Calculated properties

| crystal | symmetry | functional | result |
|---|---|---|---|
| La<sub>4</sub>InO<sub>3</sub> | P6<sub>3</sub>/mmc, no. 194 | r²SCAN | volume of the conventional unit cell 337.0 Å³; number of formula units Z 2; volume per atom 21.06 Å³ |
| ZnScGaTiO<sub>6</sub> | P-1, no. 2 | r²SCAN | volume of the conventional unit cell 228.2 Å³; number of atoms in the cell 20 |
| KNiAsO4 | R-3 | r2SCAN+U | volume of the conventional unit cell (hexagonal axes) 618.2 Å³; number of atoms in the cell 42 |
| Zn<sub>4</sub>Sn<sub>3</sub>SiP<sub>8</sub> | C2, no. 5 | HSE | volume of the conventional unit cell 697.2 Å³; number of formula units Z 2 |
| PrFe<sub>4</sub>B<sub>4</sub> | P4<sub>2</sub>/n, no. 86 | r²SCAN | volume of the conventional unit cell (18 atoms) 197.3 Å³ |
| CdSe3I2 | P-3 | r²SCAN | volume of the conventional unit cell 1316 Å³; number of formula units Z 6 |
| YBi<sub>6</sub>S<sub>4</sub> | R-3m, no. 166 | r²SCAN | volume of the conventional unit cell (hexagonal axes, Z = 3) 1006 Å³ |
| tetragonal WO3 | P4/ncc | GGA-PBEsol | volume of the conventional unit cell (Z = 4) 217.0 Å³ |
| Pd<sub>7</sub>In | I4/mmm, no. 139 | GGA-PBEsol | volume of the conventional unit cell 240.9 Å³; number of formula units Z 2 |
| double perovskite La<sub>2</sub>ZnTiO<sub>6</sub> | - | r²SCAN | volume of the conventional unit cell (20 atoms) 247.2 Å³ |
| B1 PbSe | - | r2SCAN+rVV10 | volume of the conventional unit cell 231.5 Å³; number of atoms in the cell 8; volume per atom 28.94 Å³ |
| OsSb<sub>2</sub> | Pnnm, no. 58 | r²SCAN | volume of the conventional unit cell (6 atoms) 130.0 Å³ |
| Ga2S3 | R-3m | r2SCAN+D3(BJ) | volume of the conventional unit cell (hexagonal axes, Z = 3) 281.7 Å³; volume per atom 18.78 Å³ |
| K<sub>3</sub>OBr | P4/mbm, no. 127 | SevenNet-0 (machine-learned potential) | volume of the conventional unit cell (10 atoms) 294.7 Å³ |
| YIrZn | Cmcm, no. 63 | r²SCAN | volume of the conventional unit cell 226.2 Å³; number of formula units Z 4 |
| ZrPtSi | P4<sub>2</sub>22, no. 93 | SevenNet-0 (machine-learned potential) | volume of the conventional unit cell (Z = 4) 233.1 Å³ |
| WSTe | F-43m, no. 216 | HSE | volume of the conventional unit cell 1071 Å³; number of formula units Z 16; volume per atom 22.31 Å³ |
| 2H-TaS<sub>2</sub> | - | HSE06+D3(BJ) | volume of the conventional unit cell 107.7 Å³; number of formula units Z 2; volume per atom 17.96 Å³ |
| Sr<sub>2</sub>NH | P-3m1, no. 164 | rVV10 | volume of the conventional unit cell 79.42 Å³; number of atoms in the cell 4 |
| SrRu<sub>2</sub>O<sub>4</sub> | I4<sub>1</sub>/amd, no. 141 | r²SCAN | volume of the conventional unit cell 345.2 Å³; number of atoms in the cell 28 |
| Mg<sub>2</sub>HgZnS<sub>4</sub> | I-42m, no. 121 | WC | volume of the conventional unit cell 357.0 Å³; number of formula units Z 2 |
| Ti<sub>5</sub>TaPt<sub>6</sub> | Cmmm, no. 65 | GGA-PBEsol | volume of the conventional unit cell 362.3 Å³; number of formula units Z 2; volume per atom 15.09 Å³ |
| HfPdCuSi<sub>2</sub> | I-4m2, no. 119 | HSE | volume of the conventional unit cell 148.6 Å³; number of atoms in the cell 10 |
| BiZn<sub>6</sub>IO<sub>12</sub> | R-3, no. 148 | r2SCAN+rVV10 | volume of the conventional unit cell (hexagonal axes) 684.0 Å³; number of atoms in the cell 60 |